Computed values

Within r2SCAN+rVV10, BaRhN (space group P63/mmc) is found to have a unit cell volume of 152.8 Å³ and a number of atoms in the cell of 6. Within PBE+D3(BJ), NiAs-type AuSn is found to have a unit cell volume (4 atoms) of 92.45 Å³ and a volume per atom of 23.11 Å³.